Calculated properties

formula	space group	case	functional	remark	ΔH_f (E_F = E_VBM + E_g/2) [eV]
ordered Mg0.2Cd0.8Se	I-4	In_Cd center, in the growth that favours it most	r²SCAN+rVV10 with HSE06 band edges	-	-0.41
In4HgP4S	R3m	H_i center, in the growth that favours it most	r²SCAN+rVV10 with HSE06 band edges	-	0.98
TlHCO2	Pnna	v_Tl center, in equilibrium with the phases into which the crystal would decompose	r²SCAN with HSE06 band edges	-	0.69
VMgBiO5	P21/c	Va_Mg center, in the growth that favours it most	r²SCAN with HSE06 band edges	further charges may be stable	2.31
majindeite (Mo3Mg2O8)	-	Al_Mg center, site 2b at 1/3 2/3 0, in the growth that favours it most	r²SCAN with HSE06 band edges	further charges may be stable	-0.13
sulvanite NbCu3Te4	P-43m	Te_i center, in the growth that favours it most	r²SCAN+rVV10 with HSE06 band edges	further charges may be stable	2.34
SrY2O4	Fd-3m	O vacancy, in the growth that favours it most	r²SCAN with HSE06 band edges	further charges may be stable	-0.53
Sc2La2BaO7	P42/mnm	H_i center, in the growth that favours it most	r²SCAN with HSE06 band edges	-	0.84
ordered SnTe0.5S1.5	C2/m	Te_i center, in the growth that favours it most	r²SCAN+rVV10 with HSE06 band edges	further charges may be stable	1.24
LiNbCl6	R-3	Ti on Nb's site, in the growth that favours it most	r²SCAN+rVV10 with HSE06 band edges	The perfect crystal gains by a distortion that a defect or a carrier set off in another calculation, so it is probably unstable at 0 K, and these numbers are for the undistorted form	1.16
GaF3	R-3c	O_F center, in the growth that favours it most	r²SCAN with HSE06 band edges	-	1.86
Ge3Sb2O9	P63/m	Sn on Sb's site, in the growth that favours it most	r²SCAN+rVV10 with HSE06 band edges	-	1.48
Hf2RuPdBi2	I-42d	Pd vacancy, in the growth that favours it most	r²SCAN with HSE06 band edges	-	1.26
V2O11Se2	C2/c	O_i center, in equilibrium with the phases into which the crystal would decompose	r²SCAN with HSE06 band edges	further charges may be stable	1.02
CaMgP2O7	P-1	interstitial H, in the growth that favours it most	r²SCAN with HSE06 band edges	-	1.49
Mg2NF	I41/amd	H_i center, in the growth that favours it most	r²SCAN with HSE06 band edges	-	1.05
Ba2AgSi3	Fddd	In on Si's site, site 32h at 0.11 0.3 0.88, in the growth that favours it most	r²SCAN with HSE06 band edges	-	0.86
MgGe2O5	P-1	Mg_i center, in the growth that favours it most	r²SCAN with HSE06 band edges	further charges may be stable	1.60
ScCuSrSe3	P21/m	H_i center, in the growth that favours it most	r²SCAN with HSE06 band edges	-	1.93
MgHg2S3	Imm2	N on S's site, site 2b at 0 0.5 0.27, in the growth that favours it most	r²SCAN+rVV10 with HSE06 band edges	further charges may be stable	3.55
LaPS4	I41/acd	Eu_La center, site 8b at 0 0.25 0.12, in the growth that favours it most	r²SCAN+rVV10 with HSE06 band edges	-	-0.03
scheelite-type CaSeO4	-	Na_Ca center, in equilibrium with the phases into which the crystal would decompose	r²SCAN with HSE06 band edges	-	0.38
YB3O6	Ibam	Dy on Y's site, in the growth that favours it most	r²SCAN with HSE06 band edges	-	0.31
ordered Ga1.5Al0.5O3	R-3	v_Al center, in the growth that favours it most	r²SCAN with HSE06 band edges	-	3.99
Ga6Sr5O14	P21/c	Dy_Sr center, site 4e at 0.16 0.09 0.47, in the growth that favours it most	r²SCAN with HSE06 band edges	-	-0.22
Sc2S3	Fddd	v_Sc center, site 16g at 0.12 0.12 0.38, in the growth that favours it most	r²SCAN with HSE06 band edges	-	2.27
Cd2HgTe2Se	Cmc21	In_Cd center, in the growth that favours it most	r²SCAN+rVV10 with HSE06 band edges	-	-0.17
beta-TaLi3O4	-	v_Li center, site 8f at 0.19 0.12 0.89, in the growth that favours it most	r²SCAN with HSE06 band edges	-	0.24
Li6NBr3	Ibca	H_i center, in the growth that favours it most	r²SCAN with HSE06 band edges	-	-0.09
ordered CdSe0.25S0.75	R3m	N_Se center, in the growth that favours it most	r²SCAN+rVV10 with HSE06 band edges	further charges may be stable	2.76
tetragonal SrHfO3	I4/mcm	interstitial Sr, in the growth that favours it most	r²SCAN with HSE06 band edges	The perfect crystal gains by a distortion that a defect or a carrier set off in another calculation, so it is probably unstable at 0 K, and these numbers are for the undistorted form	3.03
IrS2	Pnma	P on S's site, site 4c at 0.26 0.25 0.68, in the growth that favours it most	r²SCAN with HSE06 band edges	-	0.44